Simulation summary

Crystal & Symmetry & Case & experimental value & Theory & Remark & Result \\
\hline
orthorhombic AlZn2PdY & Imm2 & - & - & MACE-MPA-0 (machine-learned potential) & - & lowest optical phonon frequency at Γ (imaginary shown as negative) 81.08 1/cm \\
tetragonal W5V2Ti & I4/mmm & - & - & r2SCAN & - & reflectance (λ = 450 nm) 55 %; reflectance (λ = 550 nm) 56 %; reflectance (λ = 633 nm) 58 %; reflectance (λ = 650 nm) 58 % \\
tetragonal AlLa2SrO & P4/mmm & - & - & r²SCAN+rVV10 & - & hyperbolic window width 0.00 eV; average interband ε₂ between 800 and 2500 nm 26 \\
AuInSe2 & P42/m & - & - & r²SCAN+rVV10 & - & vib. free energy (50 K) 20 meV atom⁻¹; vib. free energy (100 K) 11 meV atom⁻¹; vib. free energy (200 K) -19 meV atom⁻¹; vib. free energy (298 K) -62 meV atom⁻¹; vib. free energy (600 K) -235 meV atom⁻¹; vib. free energy (1000 K) -525 meV atom⁻¹ \\
NiRu deposited on a-ZrO2 & - & - & - & r²SCAN with HSE06 band edges & a learned potential made the glass; doubtful & p-type SBH 3.485 eV \\
HP-bismuth trioxide & P31c & (10-10) in-plane biaxial strain of +0.8% & unstrained Bi2O3 (monoclinic, P21/c): refractive index = 2.45 (at 589 nm, only one index listed) & r2SCAN & - & average ε∞ 6.285; isotropically averaged refractive index n(λ → ∞) 2.507 \\
cubic Cu4MgY & F-43m & Mn in dilute solid solution & - & r2SCAN & it replaces Mg & heat of solution ΔH_sol at the solubility limit 0.16 eV; volume change of the host lattice -3.1 Å³ per solute atom; impurity magnetic moment 4.3 Bohr magnetons \\
monoclinic SnPbLi2S2Se2 & P2 & (001) in-plane biaxial strain of +1.5% & - & PBEsol & - & calculated minimum direct energy gap 1.814 eV \\